Calculated properties

HSE06+D3 predicts that NF3 (space group P213, #198) has a volume of the conventional unit cell (16 atoms) of 269.9 Å³.